* BaSr2CaSe4 [P2/m], using the BaSr2CaTe4 cell parameters: HSE06 hybrid DFT calculated smallest direct gap 2.926 eV
* In3AsSe6 [P-1]: r²SCAN+rVV10 and r²SCAN electron Frohlich coupling 0.763, electron polaron binding 16 meV, electron polaron mass 0.33 m_e, hole Frohlich coupling 1.24, hole polaron binding 27 meV, hole polaron mass 0.85 m_e
* NaLi2ScP2 [P-3m1]: GGA-PBEsol highest zone-centre vibration of the computed cell 494.7 cm⁻¹
* CsLaTe2 [P63/mmc]: GGA-PBEsol lowest optical phonon at the zone centre (negative if imaginary) 27.63 cm⁻¹, mean electronic relative permittivity 6.359, mean lattice thermal conductivity at 300 K 1.667 W/(m K), lattice thermal conductivity across the c axis at 300 K 1.912 W/(m K), lattice thermal conductivity along the c axis at 300 K 1.176 W/(m K), mean lattice thermal conductivity at 300 K with a single isotope of each element 1.671 W/(m K)
* Ag3Sb on top of ZnO(0001): r2SCAN meta-GGA interface energy 1.08 J/m²
* Hf0.75Zr0.25SiO4 [I41/amd], random-alloy phase: r2SCAN meta-GGA volume 11 Å³/atom
* Y2GeI2 [R-3m]: r²SCAN+rVV10 field gradient Vzz (I) 1.17 ×10²¹ V/m², field gradient's asymmetry (I) 0.00, quadrupole coupling size (I) 19.5 MHz, highest NQR line (I) 5.85 MHz
* Sr2Al2SiO7 [P21]: r2SCAN meta-GGA (remark: signs depend on the cell's orientation) Pockels coefficient (r43) -0.24 pm/V, Pockels coefficient (r12) 0.23 pm/V, Pockels coefficient (r41) -0.19 pm/V, Pockels coefficient (r22) 0.15 pm/V, Pockels coefficient (r32) 0.13 pm/V, Pockels coefficient (r52) -0.11 pm/V
* Ba5(AsO4)3Cl apatite: r2SCAN meta-GGA bulk over shear modulus 2.04, longitudinal sound speed 4.46 km/s, transverse sound speed 2.43 km/s, mean sound speed 2.71 km/s, Debye temperature 308 K, minimum lattice thermal conductivity 0.76 W/(m K)
* AgCdRhCl6 [P-31c]: HSE06 hybrid DFT calculated least direct gap 3.08 eV, calculated band gap with spin-orbit coupling 2.90 eV
* T2-MgAl2C2 [P-3m1]: r2SCAN meta-GGA electron effective mass 0.38 m_e
* CaRuO4 [P-1]: r2SCAN meta-GGA shear modulus 40 GPa, Young's modulus 105 GPa
* La3RhPd2In2Sn [Amm2]: r2SCAN meta-GGA shear modulus 28.3 GPa, Young's modulus 76.3 GPa, Poisson ratio 0.35, density 8.37 g/cm³, hydrostatic bulk modulus 84.2 GPa, universal anisotropy index 0.28
* InSiTe3 [C2/m]: HSE06+SOC undoped Seebeck coefficient (best conducting, 600 K) 49 μV/K, undoped Seebeck coefficient (best conducting, 900 K) -83 μV/K, undoped Seebeck coefficient (second, 600 K) 388 μV/K, undoped Seebeck coefficient (second, 900 K) 152 μV/K, undoped Seebeck coefficient (third, 600 K) -549 μV/K, undoped Seebeck coefficient (third, 900 K) -363 μV/K
* DyAlO3 perovskite, (110) surface plane, O-terminated, with a half layer of O and Dy beneath: r2SCAN meta-GGA outer atoms move out from slab middle (O) -0.15 Å
* Ti3Ni2Ga3 [P-62m]: MS1 density of states within about 0.2 eV of the Fermi level 0.669 states/eV per atom